Computed values

Within AM05, MgScPdSn (space group F-43m) is found to have a V/N of 18.9 Å^3/atom.

Within hybrid DFT (HSE06), orthorhombic AsBa4Br2Cl3 (space group Imm2, no. 44) is found to have a V/N of 38.7 Å^3/atom.

KAuS (space group Cmcm) was studied in DFT-PBEsol, where its frequency of the lowest Γ-point optical mode (negative values denote imaginary frequencies) equals 40.79 cm^-1, its Tr(κ_L)/3 at 300 K equals 0.914 W m-1 K-1 and its lattice thermal conductivity (κ_xx + κ_yy + κ_zz)/3 at 300 K with one isotope per element equals 0.915 W m-1 K-1.

Within r2SCAN+rVV10, rhombohedral AgBi6Pt (space group R-3, no. 148) is found to have a ρλ figure of merit along the worst transport axis of 18.8 ×10⁻¹⁶ Ω m².

Au3GaAlSb5 (space group R3m) was studied in PET-OMAD-S (machine-learned potential), where its frequency of the lowest Γ-point optical mode (negative values denote imaginary frequencies) equals 14.45 cm^-1.

trigonal BaCu2Se2 (space group P-3m1, no. 164) was studied in DFT (r2SCAN), where its electron effective mass m* equals 0.17 m_0.

Within DFT (r2SCAN), monoclinic Ca5Rh2Zn5 (space group C2/m, no. 12) is found to have an elastic shear modulus of 18.6 GPa, an elastic modulus (E) of 48.6 GPa, a Poisson's ratio ν of 0.31, a density of 4.36 g cm⁻³, a bulk modulus (K) of 42.3 GPa and a universal elastic anisotropy (A_U) of 0.77.

Within r2SCAN+rVV10, monoclinic silver(II) nitrate (Ag(NO3)2) (space group P21/c, no. 14) is found to have a closest N–O contact distance of 1.21 Å and a closest Ag–O contact distance of 2.18 Å.

Within DFT (r2SCAN), CdTh(PO4)2 (space group P-1) is found to have a closest P–O contact distance of 1.53 Å, a closest Cd–O contact distance of 2.32 Å and a closest Th–O contact distance of 2.44 Å.

cubic RuTaV2 (space group F-43m, no. 216) was studied in DFT (r2SCAN), where its absolute value of the spin moment μ_S at the Ru site (SOC included) equals 0.21 Bohr magnetons and its total spin moment (SOC included) equals 0.72 μB per formula unit.

Within DFT (r2SCAN), monoclinic CoLa8Pt2 (space group C2/m, no. 12) is found to have an elastic shear modulus of 14.8 GPa, an elastic modulus (E) of 37.9 GPa, a Poisson's ratio ν of 0.28, a density of 7.34 g cm⁻³, a bulk modulus (K) of 28.1 GPa and a universal elastic anisotropy (A_U) of 0.70.

Within r2SCAN+rVV10, monoclinic Al2O3(100) covered by MgMoN2(10-12) is found to have a work of separation of 0.91 J m-2, a shortest nearest-neighbour distance across the interface of 1.95 Å and an interface dipole (ID) of -0.12 eV.

SbSr in contact with amorphous Al2O3 was studied in DFT (r2SCAN) (remark: a learned potential made the glass; this method failed a lab check: effective work function on HfO₂), where its effective workfunction Φ_eff equals 3.526 eV.

Within DFT (r2SCAN), a (101) slab of vysotskite (palladium sulfide) (outermost layer Pd, subsurface 2 S) is found to have an outward shift δz of outer Pd atoms with respect to mid-slab of -0.29 Å.

Within HSE06+D3, trigonal ordered GaTe0.5S0.5 (space group P-3m1, no. 164) is found to have a theoretical direct band gap of 1.532 eV and a reciprocal of the direction-averaged inverse hole effective mass of 0.265 m_0.

orthorhombic Mg3Pd2Sn3 (space group Cmcm, no. 63) was studied in DFT (r2SCAN), where its real part of the relative permittivity at 633 nm equals -5.4 and its ε″(633 nm) equals 20.

Mn6CN2 (space group P-31m) was studied in DFT (LDA) (remark: doubtful: it relaxed to a cell whose proportions differ from the given one's by over 8%), where its V/N equals 8.7 Å^3/atom.

Within r2SCAN+rVV10, Ra3Nb2S7 (space group I4/mmm) is found to have a plasma frequency of 2.94 eV, a root-mean-square Fermi velocity of 6.16 ×10⁵ m/s, a resistivity–mean free path product (ρλ) of 35.6 ×10⁻¹⁶ Ω m², a lowest plasma frequency ω_p of 0.28 eV, an ω_p,max of 3.59 eV and a ρλ product along the best axis of 23.8 ×10⁻¹⁶ Ω m².

F-43m BAs(110) on Fm-3m PbSe(100) was studied in r2SCAN+rVV10 with HSE06 band edges, where its VBO (BAs relative to PbSe) equals -0.336 eV and its CBO (BAs relative to PbSe) equals 1.11 eV.

Ge on Al's site next to Hf on Al's site in wurtzite AlN (space group P63mc) was studied in DFT (r2SCAN), where its metastable (2+/1+) charge transition level above the VBM equals 3.52 eV and its metastable (1+/0) charge transition level above the VBM equals 3.11 eV.

Within hybrid DFT (HSE06), orthorhombic O3PdSr (space group C2221, no. 20) is found to have a theoretical band gap of 2.49 eV.

Within DFT (r2SCAN), hexagonal AsPdSm (space group P63mc, no. 186) is found to have an abs. cross section per particle volume (small sphere in water, 400–700 nm) of 15 μm²/μm³ and an abs. cross section per particle volume (small sphere in water, 700–1350 nm) of 1.6 μm²/μm³.

trigonal Cl9Cr2K3Li (space group P-3m1, no. 164) was studied in r2SCAN+SOC, where its m_orb(Cr) for M ∥ [0.93 −0.93 1] equals -0.025 Bohr magnetons and its m_orb(Cr) for M ∥ [−0.54 0.54 1] equals -0.019 Bohr magnetons.

Within DFT (r2SCAN), tetragonal O5PdRaY2 (space group P4/mbm, no. 127) is found to have a density of states effective mass for electrons of 10 m_0, an effective conduction band density of states (300 K) of 8.1e+20 cm^-3, a ΔE to next CB of 0.00 eV, an effective mass of a hole (m*_h) of 3.3 m_0, a density of states effective mass of holes of 7.3 m_0 and a 300 K effective density of valence-band states N_V of 5e+20 cm^-3.

Within PBEsol+SOC, hexagonal Al2Hf6Pt (space group P-62m, no. 189) is found to have an energy below which phonons contribute half of the electrical resistivity at 77 K of 5.9 meV.

Within DFT (r2SCAN), monoclinic LaO12Y7 (space group C2/c, no. 15) is found to have a band gap pressure coefficient of 26.2 meV/GPa, a theoretical ∂E_g/∂(ln V) of -3.81 eV, a theoretical V(∂E_g^dir/∂V) of -4.11 eV and a bulk modulus (K) of 146 GPa.

Within DFT (r2SCAN), CrB-type YSi (space group Cmcm) is found to have a density of 4.47 g cm⁻³, an energy relative to competing phases of -77 meV atom⁻¹, an E_coh per atom of 5.30 eV/atom and a density of states at the Fermi level of 0.47 per eV per atom. In experiments on it, the density is 4.515 g/cm³ (X-ray).

Barium dissolved at low concentration in tetragonal Ru5Si2TaZr2 (space group P4/mbm, no. 127) was studied in DFT (r2SCAN) (remark: it replaces Zr; with a chemical potential of -1.6 eV for the replaced atom), where its solution energy relative to the elemental solute equals 2.51 eV.

Holes in B2 OsTi (space group Pm-3m, no. 221) was studied in HSE06+SOC, where its Seebeck coefficient S at T = 600 K and doping concentration 1e+18 cm⁻³ equals -1 μV K⁻¹, its Seebeck coefficient S at T = 600 K and doping concentration 1e+19 cm⁻³ equals -1 μV K⁻¹, its Seebeck coefficient S at T = 600 K and doping concentration 1e+20 cm⁻³ equals -1 μV K⁻¹ and its Seebeck coefficient S at T = 600 K and doping concentration 1e+21 cm⁻³ equals 5 μV K⁻¹.

Within DFT (r2SCAN), orthorhombic potassium octafluororhenate(VI) (K2ReF8) (space group Pnma, no. 62) is found to have an elastic shear modulus of 13.4 GPa, an elastic modulus (E) of 34.5 GPa, a Poisson's ratio ν of 0.29, a density of 4.41 g cm⁻³, a bulk modulus (K) of 27.0 GPa and a universal elastic anisotropy (A_U) of 0.45. When it is measured, the density is 4.35 g/cm³.

Within hybrid DFT (HSE06), CaRhSn (space group P4/nmm) is found to have a V/N of 23.2 Å^3/atom.

Within r2SCAN+rVV10, Lu2NBr3 (space group C2/m) is found to have an in-plane m_e* of 1.2 m_0, a density of states effective mass for electrons of 1.4 m_0, an effective conduction band density of states (300 K) of 4.3e+19 cm^-3, a ΔE to next CB of 1.31 eV, an effective mass of a hole (m*_h) of 3.1 m_0 and an in-plane m_h* of 2.1 m_0.